First-principles data

We ran DFT-r2SCAN on V6RhGa [Pm-3] and found that its cell volume V (8 atoms) is 107.0 Å³ and its volume per atom is 13.37 Å³. When alpha-elemental iron is calculated with DFT-PBE, the cell volume V is 22.63 Å³, the number of atoms in the cell is 2 and the volume per atom is 11.32 Å³. We ran DFT-r2SCAN on Pd2MgAs [No. 62] and found that its cell volume V (16 atoms) is 266.3 Å³. We ran PET-OMat-S+D3(BJ) (machine-learned potential) on BaV2O6 (barium metavanadate) [No. 55] (remark: doubtful: it relaxed to a cell whose proportions differ from the given one's by over 8%) and found that its cell volume V is 233.6 Å³, its number of atoms in the cell is 18 and its volume per atom is 12.98 Å³. We ran MACE-MPA-0 (machine-learned potential) on Zn2SrAsSb [No. 156] and found that its cell volume V (5 atoms) is 127.3 Å³ and its volume per atom is 25.47 Å³. We ran r2SCAN+rVV10 on CaNaSb [No. 216] and found that its cell volume V is 394.3 Å³, its number of formula units Z is 4 and its volume per atom is 32.86 Å³. We ran DFT-r2SCAN on ordered Ba0.5Sr0.5Au [No. 123] and found that its cell volume V is 118.6 Å³ and its number of atoms in the cell is 4. When NbSSe [No. 186] is calculated with GFN1-xTB (tight binding), the cell volume V (Z = 2) is 100.2 Å³ and the volume per atom is 16.71 Å³.